Calculated properties

When Al5 Ga1 Ni6 (Cmmm) is calculated with AM05 (remark: doubtful: it includes the strain energy of another functional's geometry), the formation energy is -0.65 eV/atom.
When Cr2 Mn1 O8 Te1 (Cmmm) is calculated with MS0 (remark: not the ground state; doubtful: it includes the strain energy of another functional's geometry), the formation energy is -1.93 eV/atom.
We ran r²SCAN+U on Al1 Mn3 O8 Rb1 (Cm) and found that its formation energy is -2.23 eV/atom.
We ran r2SCAN on Be1 O5 Zn4 (P2₁) and found that its formation energy is -1.88 eV/atom.
When niobium nitride (Fm-3m) is calculated with r2SCAN, the formation energy is -1.11 eV/atom. In the lab, NbN (phase not stated) shows a formation enthalpy of -56.2 kcal/mol (298 K).
We ran r2SCAN on Ge1 Os5 Ti4 (P2₁/m) and found that its formation energy is -0.66 eV/atom.
When B2 Mg3 N4 (Pmm2) is calculated with r2SCAN, the formation energy is -0.94 eV/atom.
When CaGa2AlON3 (P3m1) is calculated with r2SCAN, the formation energy is -1.46 eV/atom.
When monoclinic bismuth manganite (C2/c) is calculated with vdW-DF2, the formation energy is -1.65 eV/atom.
We ran r2SCAN on ordered ScAl₀.₇₅Ga₀.₂₅ (Cm) and found that its formation energy is -0.50 eV/atom.
When Ca2 H7 K3 (I4/mmm) is calculated with r2SCAN, the formation energy is -0.45 eV/atom.
When Cu13 Pd2 (P-1) is calculated with GAM (remark: doubtful: it includes the strain energy of another functional's geometry), the formation energy is 0.00 eV/atom.
We ran r2SCAN on B2 Fe1 O4 (C2/c) (remark: not the ground state) and found that its formation energy is -2.21 eV/atom.
When CsCl-type CsAu (Pm-3m) is calculated with r2SCAN, the formation energy is -0.36 eV/atom.
We ran HSE06+D3 on β-selenium dioxide and found that its formation energy is -0.65 eV/atom. As measured, SeO2 (P42/mbc) has a formation enthalpy of -230 kJ/mol, or -0.795 eV/atom (298 K).
When Co1 F4 Li1 (P2₁/c) is calculated with r²SCAN+U, the formation energy is -2.52 eV/atom.